Calculated properties

Li3Co3MnO8 (space group C2/m, #12) was studied in r²SCAN+U, where its energy above hull equals 37 meV/atom and its density equals 4.88 g/cm³. Within r²SCAN+rVV10, rhombohedral Zr3O(11-23) on orthorhombic Zr3AlN(001) is found to have a work of separation of 4.05 J/m², a shortest distance across of 2.20 Å and a contact potential of 0.22 eV. K2Mn3(HPO3)4 (space group R-3m, #166) (T/K = 300) was studied in r²SCAN+U, where its median free path (heat carriers) equals 11 nm, its median speed (heat carriers) equals 2.9 km/s and its median lifetime (heat carriers) equals 3.3 ps. Within r²SCAN + SOC, mobile holes (h⁺) in In3SiF7 (space group Cm, #8) is found to have a highest power factor over relaxation time (300 K) of 18 ×10¹⁰ W/(m K² s), a highest power factor over relaxation time (600 K) of 32 ×10¹⁰ W/(m K² s) and a highest power factor over relaxation time (900 K) of 42 ×10¹⁰ W/(m K² s). SbO2F (space group C2/c) was studied in DFT (r2SCAN), where its computed least direct gap equals 2.39 eV and its computed band gap with spin-orbit coupling equals 2.25 eV. The (20-25) surface of ScHfMnCo3 (space group R3m) was studied in r²SCAN+rVV10, where its surface energy equals 2.54 J/m². Within r²SCAN+rVV10, C4H6O7Sr(10-1) surface (space group P2_1, #4) (outermost layer H (out of CH), subsurface 2 O, H, H, O, C, C (out of CH) and H) is found to have an outer atoms move out from slab middle (H) of 0.37 Å. Ir2ZrSi (space group Cmcm, #63) was studied in DFT (r2SCAN), where its shear modulus equals 102 GPa, its Young's modulus equals 269 GPa, its Poisson ratio equals 0.32, its density equals 13.5 g/cm³, its hydrostatic bulk modulus equals 246 GPa and its universal anisotropy index equals 0.68. Within DFT (r2SCAN), the (221) surface of RhPdAl2 (space group Fm-3m) is found to have a surface energy of 1.62 J/m². V2Ni3Si (space group R-3m, #166) was studied in DFT (r2SCAN) (remark: With all its spins parallel, the crystal lies 12 meV per spin above this order in r2SCAN, which is far less than in the model. So its spins don't follow the model, and none of these values can be relied on), where its mean field temperature equals 588 K and its Curie Weiss temperature equals 219 K. Within r²SCAN+rVV10 with HSE06 band edges, the point defect Cl_O in C6H12O2 (space group P-1, #2) (Wyckoff position 2i (0.37, 0.2, 0.49), chemical potentials set by the decomposition products) is found to have a formation energy with Fermi level in mid gap of 2.23 eV. Rb3SF (space group P4/mbm, #127) was studied in r²SCAN+rVV10, where its hole mass (in the ab plane) equals 2.4 m_e and its hole mass (along c) equals 13 m_e. boron monoselenide (space group R-3m, #166) (T/K = 300) was studied in r²SCAN+rVV10, where its frequency below which heat is carried (50%) equals 112 cm-1 and its frequency below which heat is carried (90%) equals 196 cm-1. SrVTeO6 (space group P312, #149) was studied in DFT (r2SCAN), where its gap slope with pressure equals -3.4 meV/GPa, its computed gap slope with log volume equals 0.32 eV, its computed least direct gap slope with log volume equals 0.33 eV, its log moment slope with log volume equals 0.18 and its hydrostatic bulk modulus equals 92.4 GPa. Within r²SCAN+U, Na3LaMn3O3(AsO4)3 (space group P6_3/m, #176) is found to have a Curie temperature of 44 K, a mean field temperature of 146 K, a Curie Weiss temperature of 146 K, a magnon bandwidth of 39 meV, a spin wave stiffness of 18 meV Å² and an exchange stiffness of 0.26 pJ/m. Within DFT (r2SCAN), KAu(SO4)2 (space group C2/c, #15) is found to have a hole mass (at 3° from c) of 2.2 m_e, a hole mass (at 3° from the normal to the bc plane) of 10 m_e and a hole mass (along b) of 35 m_e. LaIn3Se6 (space group P2_1/m, #11) was studied in r²SCAN+rVV10, where its computed least direct gap equals 0.80 eV. Within DFT (r2SCAN), a chemically disordered alloy of Ir0.5Pd0.5F4 (space group Fdd2, #43) is found to have a mean sizes of spin moments in atomic spheres (Ir) of 0.51 μB and a mean sizes of spin moments in atomic spheres (Pd) of 0.11 μB. BaSrCaFeSe6 (space group F-43m, #216) was studied in DFT (r2SCAN) (remark: without LO-TO splitting), where its highest zone-center phonon frequency equals 253 cm⁻¹. cubic TiN(100) on rhombohedral LiNbO3(11-20) was studied in r²SCAN+rVV10 (remark: this method failed a lab check: work of separation), where its work of separation equals 1.76 J/m². ordered CdSe0.75S0.25 (space group Pmm2, #25) was studied in r²SCAN+rVV10, where its net magnetic moment equals 0.00 μB per atom. Within optB86b-vdW, zircon-type yttrium chromate(V) is found to have a formation energy of -2.80 eV per atom. Within DFT (r2SCAN), Ca2CoZnN (space group P4/mmm) (remark: metallic, and in good metals electrons carry most of the heat) is found to have a bulk over shear modulus of 1.63, a longitudinal sound speed of 5.59 km/s, a transverse sound speed of 3.25 km/s, a mean sound speed of 3.60 km/s, a Debye temperature of 410 K and a minimum lattice thermal conductivity of 0.98 W/(m K). Ti3AlB4 (space group Pmmm, #47) was studied in DFT (r2SCAN), where its resistivity times mean free path along worst axis equals 25.7 ×10⁻¹⁶ Ω m².